Calculated properties

CsIn₃ (I4̄m2) by r²SCAN -> mean onsite force constant of the cesium atoms 19 N/m, mean onsite force constant of the indium atoms 72 N/m